Simulation summary

Task: estimate the HISS result for Mn2SnF6 in P-31m (remark: other calculations of this phase find no net moment).
Answer: total spin moment 10.00 μB per formula unit

Task: estimate the r2SCAN result for Pb2TeS in Pmn21.
Answer: net moment per formula unit 0.00 μB

Q: What does r2SCAN give for LiTiTa2N4 in P-3m1?
A: The total spin moment is 0.00 μB per formula unit.

Task: estimate the r2SCAN result for NiSc24Se24S23 in P1.
Answer: total spin moment 0.00 μB per formula unit

Q: What does r2SCAN give for AuSn7Ge16O48 in C2 (remark: the magnetic order is undecided)?
A: The total magnetic moment is 1.00 μB/formula unit.

Q: What does r2SCAN give for NiY2O4 in I4/mmm (remark: other calculations of this phase find no net moment)?
A: The magnetic moment is 1.96 μB per formula unit.

Task: estimate the r2SCAN+rVV10 result for KIn9As8Te2 in I-4m2.
Answer: net magnetic moment 0.00 μB per formula unit

Task: estimate the r2SCAN+D3(BJ) result for MoWVSe6 in Cm (remark: another spin order may be lower).
Answer: magnetic moment 0.95 μB per formula unit

Task: estimate the r2SCAN result for Ac2CdZn in Fm-3m.
Answer: magnetic moment 0.00 μB/formula unit

Task: estimate the HSE06+D3 result for BiSb3S6 in P21/m.
Answer: total spin moment 0.00 μB/formula unit

Task: estimate the MS-B86bl result for CuMnAs in P4/nmm (remark: not the ground state).
Answer: magnetic moment 3.48 μB per formula unit

Task: estimate the rSCAN result for VCo6Ge3Si3 in P6mm (remark: another spin order may be lower).
Answer: magnetic moment per formula unit 2.12 μB